Calculated properties

With r²SCAN, we obtain for orthorhombic Ba₂Sr in Immm, No. 71 a σ_abs/V for a small spherical nanoparticle in water at λ = 400–700 nm of 49 μm²/μm³ and a σ_abs/V for a small spherical nanoparticle in water at λ = 700–1350 nm of 10 μm²/μm³. Calculations on orthorhombic Ag₂BiTe₃ in Cmcm, No. 63 with r²SCAN+rVV10 yield a σ_abs/V for a small spherical nanoparticle in water at λ = 400–700 nm of 18 μm²/μm³ and a σ_abs/V for a small spherical nanoparticle in water at λ = 700–1350 nm of 5.8 μm²/μm³. Calculations on trigonal Y₃N₂S in P3̄m1, No. 164 with r²SCAN yield a σ_abs/V for a small spherical nanoparticle in water at λ = 400–700 nm of 12 μm²/μm³ and a σ_abs/V for a small spherical nanoparticle in water at λ = 700–1350 nm of 26 μm²/μm³. Calculations on YRuPd2B in P4/mmm with r²SCAN yield a σ_abs/V for a small spherical nanoparticle in water at λ = 400–700 nm of 13 μm²/μm³ and a σ_abs/V for a small spherical nanoparticle in water at λ = 700–1350 nm of 3.9 μm²/μm³. With r²SCAN, we obtain for YbMgGa4 in P-6m2 a σ_abs/V for a small spherical nanoparticle in water at λ = 400–700 nm of 7.2 μm²/μm³ and a σ_abs/V for a small spherical nanoparticle in water at λ = 700–1350 nm of 3.3 μm²/μm³. Calculations on orthorhombic SrPd₅Ge₃ in Cmcm, No. 63 with r²SCAN yield a σ_abs/V for a small spherical nanoparticle in water at λ = 400–700 nm of 21 μm²/μm³ and a σ_abs/V for a small spherical nanoparticle in water at λ = 700–1350 nm of 5.1 μm²/μm³. Calculations on orthorhombic SrLa₄As₅ in Immm, No. 71 with r²SCAN+rVV10 yield a σ_abs/V for a small spherical nanoparticle in water at λ = 400–700 nm of 13 μm²/μm³ and a σ_abs/V for a small spherical nanoparticle in water at λ = 700–1350 nm of 8.6 μm²/μm³. Calculations on monoclinic Ta₅Ni in C2/m, No. 12 with r²SCAN yield a σ_abs/V for a small spherical nanoparticle in water at λ = 400–700 nm of 13 μm²/μm³ and a σ_abs/V for a small spherical nanoparticle in water at λ = 700–1350 nm of 3.5 μm²/μm³.